Calculated properties

r²SCAN gives Ca3In4Zn2 [C2/m] an E_above_hull of 16 meV/atom, a cohesive energy per atom of 2.58 eV atom⁻¹, a total density of states (TDOS) at E_F of 0.30 per eV per atom, a band-structure Sommerfeld coefficient γ_band of 6.39 mJ/(mol K²) and a D_calc of 5.24 g/cm3.
r²SCAN predicts that SrRh2GeP [I4mm] has an E_above_hull of 19 meV/atom, a cohesive energy per atom of 4.95 eV atom⁻¹, a total density of states (TDOS) at E_F of 0.39 per eV per atom, a band-structure Sommerfeld coefficient γ_band of 4.55 mJ/(mol K²) and a D_calc of 6.89 g/cm3.
r²SCAN+U, harmonic gives alpha-AgVO3 [C2/c] a ratio of upper to lower edge of the lowest phonon band gap (r2SCAN+U, 1 if no gap) of 1.23, a vibrational zero-point energy at the r2SCAN+U level of 62.9 meV/atom and a vibrational entropy at 298 K (r2SCAN+U) of 135.0 J/(mol K).
r²SCAN predicts that Mo2Si6Ti [C222] has an E_above_hull of 26 meV/atom, a cohesive energy per atom of 5.35 eV atom⁻¹, a total density of states (TDOS) at E_F of 0.33 per eV per atom, a band-structure Sommerfeld coefficient γ_band of 7.11 mJ/(mol K²) and a D_calc of 5.58 g/cm3.
r²SCAN gives Sc6IrSn2 [P-62m] an E_above_hull of 37 meV/atom, a cohesive energy per atom of 4.92 eV atom⁻¹, a total density of states (TDOS) at E_F of 0.68 per eV per atom, a band-structure Sommerfeld coefficient γ_band of 14.40 mJ/(mol K²), a D_calc of 5.72 g/cm3 and a DFT+SOC formation energy of -0.717 eV atom⁻¹.
PBEsol+DMFT predicts that PdSeSnTe3 [P3m1] (+0.75% biaxial strain in the (0001) plane) has a linear specific heat coefficient γ of 5.574 mJ/(mol K²).
PBEsol+DMFT gives a free-standing 2D crystal of BiNi2S [Pmma] (1 layer) a linear specific heat coefficient γ of 6.820 mJ/(mol K²).
r²SCAN gives Cu2OZr4 [Fd-3m] an E_above_hull of 0.0 meV/atom, a cohesive energy per atom of 5.75 eV atom⁻¹, a total density of states (TDOS) at E_F of 0.57 per eV per atom, a band-structure Sommerfeld coefficient γ_band of 9.45 mJ/(mol K²) and a D_calc of 7.31 g/cm3.
r²SCAN gives K4O12Pa3Th [Im-3m] an E_above_hull of 62 meV/atom, a cohesive energy per atom of 6.35 eV atom⁻¹, a total density of states (TDOS) at E_F of 0.38 per eV per atom, a band-structure Sommerfeld coefficient γ_band of 18.0 mJ/(mol K²), a D_calc of 6.25 g/cm3 and a DFT+SOC formation energy of -3.254 eV atom⁻¹.
PET-OMAD-S (machine-learned potential) gives Ge2Mg2NP3 [C2] a direction-averaged CLTE at 300 K of 3.625 ppm/°C, a Gruneisen gamma at 300 K of 0.458, a C_p(300 K) of 168.08 J/(mol K) and an entropy at 298.15 K of 190.96 J/(mol K).
r²SCAN+rVV10 gives AlGaMnSe4 [I-4] a phonon entropy at 50 K of 32.2 J/(mol K), a phonon entropy at 100 K of 87.5 J/(mol K), a phonon entropy at 200 K of 177.1 J/(mol K), a phonon entropy at 298 K of 239.4 J/(mol K), a phonon entropy at 600 K of 357.0 J/(mol K) and a phonon entropy at 1000 K of 444.5 J/(mol K).
r²SCAN gives CrAmS3 [Pnma] an E_above_hull of 13 meV/atom, a cohesive energy per atom of 4.44 eV atom⁻¹, a total density of states (TDOS) at E_F of 0.78 per eV per atom, a band-structure Sommerfeld coefficient γ_band of 9.15 mJ/(mol K²), a D_calc of 6.86 g/cm3 and a DFT+SOC formation energy of -1.536 eV atom⁻¹.
PBEsol+DMFT predicts that a (001)-oriented Co4Ni surface [Immm] (6.1 Å film) has a linear specific heat coefficient γ of 108.75 mJ/(mol K²).
r²SCAN predicts that BaNi2Sn2 [C2/m] has an E_above_hull of 37 meV/atom, a cohesive energy per atom of 3.98 eV atom⁻¹, a total density of states (TDOS) at E_F of 0.45 per eV per atom, a band-structure Sommerfeld coefficient γ_band of 5.25 mJ/(mol K²), a D_calc of 6.99 g/cm3 and a DFT+SOC formation energy of -0.410 eV atom⁻¹.
r²SCAN predicts that Ge3Rh4Si [Pm] has an E_above_hull of 10 meV/atom, a cohesive energy per atom of 5.38 eV atom⁻¹, a total density of states (TDOS) at E_F of 0.46 per eV per atom, a band-structure Sommerfeld coefficient γ_band of 8.72 mJ/(mol K²) and a D_calc of 9.27 g/cm3.
r²SCAN gives FeCoRh6 [P4/mmm] an E_above_hull of 29 meV/atom, a cohesive energy per atom of 5.30 eV atom⁻¹, a total density of states (TDOS) at E_F of 0.82 per eV per atom, a band-structure Sommerfeld coefficient γ_band of 15.44 mJ/(mol K²) and a D_calc of 11.35 g/cm3.